{"compound": "Ba₂PdPt₃Ge₄ (barium palladium platinum germanide)", "space_group": "P4̄m2", "method": "DFT (r2SCAN)", "energy above hull [meV/atom]": 27, "cohesive energy [eV/atom]": 4.86, "states at Fermi level [per eV per atom]": 0.48, "unenhanced Sommerfeld coefficient [mJ/(mol K²)]": 11.4, "density [g/cm³]": 9.98, "formation energy with spin-orbit coupling [eV/atom]": -0.775}